r2SCAN+rVV10 run on NbTlI3Br3 (space group R3) finished: formation energy from the elements = -0.77 eV/atom